First-principles data

1. monoclinic Pd5B2(201) on top of tetragonal TeO2(101): r²SCAN+rVV10 shortest interatomic distance across the interface 1.31 Å, interfacial dipole energy -0.02 eV
2. L10 MnPt(001) on top of cubic Cu3NbS4(100): r²SCAN+rVV10 shortest interatomic distance across the interface 2.48 Å, interfacial dipole energy -0.211 eV
3. chalcopyrite MgGeP2(101) on top of tetragonal AgAlSe2(101), coincidence cell 4: r²SCAN+rVV10 shortest interatomic distance across the interface 2.30 Å
4. bcc Mo(110) on top of monoclinic ZnSiO3(110): r²SCAN+rVV10 shortest interatomic distance across the interface 2.12 Å, interfacial dipole energy -0.783 eV
5. orthorhombic PtSi(101) on top of trigonal Ge2As2Te5(0001): r²SCAN+rVV10 shortest interatomic distance across the interface 2.66 Å, interfacial dipole energy 0.76 eV
6. Pm-3m NbIr3(110) on F-43m BP(110): r²SCAN+rVV10 shortest interatomic distance across the interface 2.08 Å, interfacial dipole energy -0.83 eV
7. cubic LaNi2(110) on top of orthorhombic CaTiO3(100): r²SCAN+rVV10 shortest interatomic distance across the interface 1.90 Å, interfacial dipole energy -1.57 eV
8. cubic ZrRh3(100) on top of orthorhombic Sr2Si(001): r²SCAN+rVV10 shortest interatomic distance across the interface 2.29 Å, interfacial dipole energy 2.48 eV
9. tetragonal Hf5Te4(110) on top of monoclinic B4C(010): r²SCAN+rVV10 shortest interatomic distance across the interface 2.16 Å
10. tetragonal NbPd3(001) on top of cubic ZnGa2O4(100): r²SCAN+rVV10 shortest interatomic distance across the interface 1.85 Å
11. orthorhombic Ir2Si(100) on top of cubic SiGe(110): r²SCAN+rVV10 shortest interatomic distance across the interface 2.29 Å, interfacial dipole energy -0.09 eV
12. delafossite PtCoO2(01-12) on top of orthorhombic BaB2Se6(001): r²SCAN+rVV10 shortest interatomic distance across the interface 2.45 Å, interfacial dipole energy -0.449 eV
13. hexagonal Zr(0001) on top of orthorhombic InVO4(010): r²SCAN+rVV10 shortest interatomic distance across the interface 2.07 Å, interfacial dipole energy -1.96 eV
14. hexagonal TaSi2(10-10) on top of cubic TbNiSb(100): r²SCAN+rVV10 shortest interatomic distance across the interface 2.20 Å, interfacial dipole energy 0.208 eV
15. R-3m PtCoO2(0001) on Pnma SrCaSn(001): r²SCAN+rVV10 shortest interatomic distance across the interface 2.16 Å, interfacial dipole energy 5.39 eV
16. monoclinic As2Se3(010) on top of hexagonal CrSi2(10-10): r²SCAN+rVV10 shortest interatomic distance across the interface 2.41 Å
17. P4/mbm V3B2(100) on P-6m2 InSe(0001): r²SCAN+rVV10 shortest interatomic distance across the interface 2.04 Å, interfacial dipole energy -1.50 eV
18. Pnma Ni2Si(001) on P-4m2 InGaSb2(112) [zincblende (110)]: r²SCAN+rVV10 shortest interatomic distance across the interface 2.47 Å, interfacial dipole energy 0.239 eV
19. CsCl-type NdCd(100) on top of orthorhombic Rh2O3(100): r²SCAN+rVV10 shortest interatomic distance across the interface 2.21 Å, interfacial dipole energy -1.32 eV
20. cubic LuPd(100) on top of CdSb-type ZnAs(100): r²SCAN+rVV10 shortest interatomic distance across the interface 2.71 Å, interfacial dipole energy -0.96 eV
21. cubic Ir(100) on top of cubic AlSb(100): r²SCAN+rVV10 shortest interatomic distance across the interface 2.45 Å, interfacial dipole energy 0.26 eV
22. monoclinic HfTe3(10-1) on top of tetragonal CuGaSe2(110): r²SCAN+rVV10 shortest interatomic distance across the interface 2.57 Å, interfacial dipole energy -0.32 eV
23. Fm-3m LuS(100) on R-3m YOF(0001): r²SCAN+rVV10 shortest interatomic distance across the interface 2.20 Å, interfacial dipole energy 0.736 eV
24. R3c BiFeO3(11-20) on P4mm BaTiO3(110): r²SCAN+rVV10 shortest interatomic distance across the interface 1.93 Å